DFT results

formula; space group; system; method; remark; formation energy (EF = Eg/2) [eV]
BaAs2F12; #1; H at an interstitial site (H_i), in the growth that favours it most; r2SCAN+rVV10 with HSE06 band edges; -; 0.62
RhBa4SbO8; #65; O self-interstitial (O_i), in the growth that favours it most; r2SCAN with HSE06 band edges; further charges may be stable; 1.96
wurtzstannite CdCu2GeS4; -; Cd vacancy (VCd), in the growth that favours it most; r2SCAN with HSE06 band edges; further charges may be stable; 0.93
In2ZnCu2S5; #8; Cr-for-Zn substitution (CrZn), in the growth that favours it most; r2SCAN with HSE06 band edges; -; 1.03
CuAu-I ordered GaInAs2; -; Ga self-interstitial (Ga_i), in the growth that favours it most; r2SCAN+rVV10 with HSE06 band edges; further charges may be stable; 2.06
ferroelectric TaLiO3; -; Li vacancy (VLi), in the growth that favours it most; r2SCAN with HSE06 band edges; further charges may be stable; 0.38
CsTmZnSe3; Cmcm; Tm on Zn's site, in the growth that favours it most; r2SCAN+rVV10 with HSE06 band edges; further charges may be stable; 1.48
Hf3ZrS8; R-3m; F on S's site, site 18h at 0.17 0.83 0.09, in the growth that favours it most; r2SCAN+rVV10 with HSE06 band edges; -; 0.26
DyRbO2; #166; Dy vacancy (VDy), in the growth that favours it most; r2SCAN with HSE06 band edges; -; 1.44
monoclinic ZnAs2; -; P-for-As substitution (PAs), site 4e at 0.07 0.74 0.89, in the growth that favours it most; r2SCAN with HSE06 band edges; -; 0.00
HfO2; #29; Mn at an interstitial site (Mn_i), in the growth that favours it most; r2SCAN with HSE06 band edges; further charges may be stable; 3.19
chalcopyrite AgGaSe2; I-42d; interstitial H, in the growth that favours it most; r2SCAN with HSE06 band edges; -; 1.46
La3Ba4F17; #1; Mg-for-La substitution (MgLa), site 1a at 0.34 0.21 0.91, in the growth that favours it most; r2SCAN with HSE06 band edges; -; -1.00
I-WCu2S4; -; W vacancy (VW), in the growth that favours it most; r2SCAN+rVV10 with HSE06 band edges; further charges may be stable; 2.12
Ag3SbSe4; #31; Ag vacancy (VAg), site 4b at 0.2 0.28 0.37, in the growth that favours it most; r2SCAN+rVV10 with HSE06 band edges; -; 0.44
BiTeI; #11; Pr-for-Bi substitution (PrBi), in equilibrium with the phases into which the crystal would decompose; r2SCAN+rVV10 with HSE06 band edges; -; 0.72
CdCN2; #166; Cd vacancy (VCd), in equilibrium with the phases into which the crystal would decompose; r2SCAN with HSE06 band edges; further charges may be stable; 1.69
C10H16N2O7; #1; N vacancy (VN), site 1a at 0.05 0.52 0.8, in equilibrium with the phases into which the crystal would decompose; r2SCAN+rVV10 with HSE06 band edges; -; 1.33
CuAu-ordered GaAlAs2; P-4m2; O on As's site, in the growth that favours it most; r2SCAN with HSE06 band edges; -; 2.79
MgCaBaSbP; #36; La-for-Ba substitution (LaBa), in the growth that favours it most; r2SCAN+rVV10 with HSE06 band edges; -; 0.21
alpha-TeO2; #92; Ho-for-Te substitution (HoTe), in the growth that favours it most; r2SCAN with HSE06 band edges; -; 1.02
GeSb4S7; #11; Ga-for-Ge substitution (GaGe), in the growth that favours it most; r2SCAN+rVV10 with HSE06 band edges; further charges may be stable; 0.95
paralstonite BaCaC2O6; -; N-for-O substitution (NO), site 6g at 0.19 0.51 0.64, in the growth that favours it most; r2SCAN with HSE06 band edges; further charges may be stable; 2.31